Calculated properties

PtNi2Ga (I-4m2) / DFT-LDA / cell volume (8 atoms): 96.32 Å³
HfNb (Fd-3m) / GGA-PBEsol / cell volume: 307.7 Å³ / number of formula units Z: 8 / volume per atom: 19.23 Å³
HgGaTe2 (I4/mcm) / PET-MAD-S 1.6 (machine-learned potential) / cell volume: 458.2 Å³ / number of atoms in the cell: 16
TaRh5 (P-62m) / HSE / cell volume: 84.35 Å³ / number of formula units Z: 1
SiGe (P-6m2) / GFN1-xTB (tight binding) / cell volume: 276.8 Å³ / number of formula units Z: 6
SnF3 (Pm-3m) / GGA-PBE / cell volume (Z = 1): 80.84 Å³
KLu3O5 (Cmcm) / GGA-PBE / cell volume: 535.3 Å³ / number of atoms in the cell: 36 / volume per atom: 14.87 Å³
BaY2Se3 (P-3m1) / MACE-MPA-0 (machine-learned potential) / cell volume: 166.8 Å³ / number of formula units Z: 1 / volume per atom: 27.81 Å³
CsRu(PO4)2 (C2/m) / r²SCAN / cell volume (Z = 2): 372.2 Å³
columbite-type tin dioxide / SevenNet-0 (machine-learned potential) / cell volume: 148.6 Å³ / number of formula units Z: 4
geikielite (MgTiO3) (R-3) / r²SCAN / cell volume (hexagonal axes, Z = 6): 307.0 Å³
PbZrSe3 (Pnma) / PET-OMAD-S (machine-learned potential) / cell volume (Z = 4): 526.0 Å³
cubic potassium hexachlororhenate / r²SCAN (remark: not the ground state) / cell volume (36 atoms): 955.3 Å³
LiGaC (P63/mmc) / GGA-PBEsol / cell volume (6 atoms): 72.54 Å³
ZrPdSn (F-43m) / r²SCANh / cell volume (Z = 4): 255.1 Å³ / volume per atom: 21.26 Å³
LaAu2Cd2 (Fmmm) / r²SCAN+D3(BJ)-ATM / cell volume (Z = 4): 463.6 Å³ / volume per atom: 23.18 Å³